ThMn12-type YFe12 was studied in DFT (r2SCAN), where its unit-cell volume equals 342.9 Å³, its number of formula units Z equals 2 and its volume per atom equals 13.19 Å³. Within DFT (PBE), ScPtAuIn (F-43m) is found to have a unit cell volume (Z = 4) of 300.5 Å³ and a volume per atom of 18.78 Å³. Within MS1, Rh3NiAl4 (P4/mmm, #123) is found to have a unit cell volume of 102.8 Å³ and a number of formula units Z of 1. ZrCo3 (Pm-3m) was studied in DFT (r2SCAN), where its cell volume equals 51.61 Å³ and its number of atoms in the cell equals 4. SeSi3O8 (C2, #5) was studied in DFT (PBEsol), where its unit cell volume (Z = 2) equals 346.3 Å³. Ti2Pd2LiAg (Amm2, #38) was studied in MACE-MPA-0 (machine-learned potential), where its unit cell volume equals 191.5 Å³ and its number of atoms in the cell equals 12. TaNbN2 (P2/m, #10) was studied in DFT (r2SCAN), where its unit cell volume (12 atoms) equals 129.4 Å³. Within DFT (r2SCAN), CaAlGa3O7 (P1, #1) (remark: doubtful: the cell isn't fully relaxed) is found to have a volume of the unit cell of 318.0 Å³, a number of formula units Z of 2 and a volume per atom of 13.25 Å³. Within DFT (r2SCAN), Ta2VFe2Co (C2/m) (remark: doubtful) is found to have a unit cell volume (Z = 2) of 163.5 Å³ and a volume per atom of 13.63 Å³. SrMg2NSb (P4/mmm, #123) was studied in DFT (PBEsol), where its cell volume V equals 100.9 Å³ and its number of atoms in the cell equals 5. Mg2Pb2Se3Te (P1, #1) was studied in PET-MAD-S 1.6 (machine-learned potential), where its conventional cell volume equals 215.7 Å³, its number of atoms in the cell equals 8 and its volume per atom equals 26.96 Å³. Within r²SCAN+rVV10, AgCuBr2 (I-42d) is found to have a conventional cell volume of 408.0 Å³, a number of formula units Z of 4 and a volume per atom of 25.50 Å³. Within DFT (r2SCAN), V12IrGe3 (Pmmm, #47) is found to have a volume of the conventional unit cell of 213.0 Å³ and a number of atoms in the cell of 16. Within SevenNet-0 (machine-learned potential), Ge3Si (P-4m2, #115) is found to have a cell volume V (8 atoms) of 181.5 Å³. tetragonal potassium azide was studied in DFT-LDA, where its unit cell volume equals 234.8 Å³ and its number of formula units Z equals 4. Bi2Sb4As3Se3 (P-1, #2) was studied in DFT (r2SCAN), where its unit cell volume equals 315.3 Å³ and its number of formula units Z equals 1.